DFT results

crystal, symmetry, functional, result
MgSiAs2, P-42c, r2SCAN meta-GGA, volume of the conventional unit cell 373.9 Å³; number of formula units Z 4
Mg₂BeC, R3m, r2SCAN meta-GGA, conventional cell volume (hexagonal axes) 153.5 Å³; number of formula units Z 3
Ga₆NP₄As, R3, DFT (PBEsol), "conventional cell volume (hexagonal axes, 36 atoms) 672.4 Å³"
CsRb₃Ag₂Sb₂, Pm, r²SCAN+rVV10, volume of the conventional unit cell 303.2 Å³; number of formula units Z 1
Cd2Zn5Se7, R3m, PET-MAD-S 1.6 (machine-learned potential), unit-cell volume (hexagonal axes) 1025 Å³; number of formula units Z 3
SiSn, I2₁3, r2SCAN meta-GGA, unit cell volume 393.6 Å³; number of formula units Z 8
BaPbHf₂O₆, Pmm2, MACE-MPA-0 (machine-learned potential), unit cell volume 147.6 Å³; number of formula units Z 1
Co3Si5, C2/m, r2SCAN meta-GGA, cell volume V (Z = 4) 380.8 Å³
BaMg, P4/mmm, HISS, conventional cell volume (Z = 1) 85.11 Å³; volume per atom 42.55 Å³
FrSc₅Se₈, C2/m, r²SCAN+rVV10, volume of the unit cell (28 atoms) 723.8 Å³
RbBiHgF₆, P312, r2SCAN meta-GGA, conventional cell volume (9 atoms) 189.9 Å³
Sn₂Ge₄SiC, Fmm2, DFT-LDA, conventional cell volume (32 atoms) 666.7 Å³
Ba₄O₃, P4̄3m, vdW-DF-C09, unit-cell volume (7 atoms) 210.8 Å³; volume per atom 30.12 Å³
Nb₅Pt₃, P4̄m2, PET-MAD-S 1.6 (machine-learned potential), volume of the conventional unit cell (8 atoms) 135.1 Å³; volume per atom 16.88 Å³
KPF₆, Fm3̄m, DFT (PBE), cell volume 646.7 Å³; number of atoms in the cell 32
AuIF₈, P1̄, r²SCAN+D4, conventional cell volume 300.6 Å³; number of formula units Z 2